Computed values

Formula  Space group  Functional  Result
cubic Au₄AgLa  F-43m  DFT-r2SCAN  minimum Au–Au interatomic distance 2.77 angstrom; nearest-neighbour bond length d(Ag–Au) 3.27 angstrom; nearest-neighbour bond length d(La–Au) 3.27 angstrom
monoclinic Pd₃NiTi₂ZrAs₄  Pm  DFT-r2SCAN  nearest-neighbour bond length d(Ni–As) 2.33 angstrom; nearest-neighbour bond length d(Pd–As) 2.42 angstrom; nearest-neighbour bond length d(Ti–As) 2.58 angstrom; nearest-neighbour bond length d(Zr–As) 2.73 angstrom
YCuTe2  P2/m  r2SCAN+rVV10  nearest-neighbour bond length d(Cu–Te) 2.58 angstrom; nearest-neighbour bond length d(Y–Te) 3.03 angstrom
rhombohedral GdPb₄Sb₃O₁₃  R3m  DFT-r2SCAN  nearest-neighbour bond length d(Sb–O) 1.94 angstrom; nearest-neighbour bond length d(Gd–O) 2.26 angstrom; nearest-neighbour bond length d(Pb–O) 2.28 angstrom
K3Tm3ZrS8  R-3m  r2SCAN+rVV10  nearest-neighbour bond length d(Zr–S) 2.60 angstrom; nearest-neighbour bond length d(Tm–S) 2.69 angstrom; nearest-neighbour bond length d(K–S) 3.15 angstrom
monoclinic AgLi₂F₄  C2/c  DFT-r2SCAN  nearest-neighbour bond length d(Li–F) 1.97 angstrom; nearest-neighbour bond length d(Ag–F) 2.09 angstrom
β-K₂SO₄  -  DFT-r2SCAN  nearest-neighbour bond length d(S–O) 1.48 angstrom; nearest-neighbour bond length d(K–O) 2.71 angstrom
hexagonal Fe₃Mn  P6₃/mmc  DFT-r2SCAN  minimum Fe–Fe interatomic distance 2.46 angstrom; nearest-neighbour bond length d(Mn–Fe) 2.59 angstrom
orthorhombic Ga₆CuNi  Cmmm  DFT-r2SCAN  nearest-neighbour bond length d(Ni–Ga) 2.42 angstrom; nearest-neighbour bond length d(Cu–Ga) 2.47 angstrom
tetragonal SnPd₃La₂Ge₄  P-4m2  DFT-r2SCAN  nearest-neighbour bond length d(Pd–Ge) 2.45 angstrom; nearest-neighbour bond length d(Sn–Ge) 2.73 angstrom; nearest-neighbour bond length d(La–Ge) 3.32 angstrom